SrMgCdP2 in No. 8 by DFT-PBEsol => static relative permittivity εr screening a point charge 16.5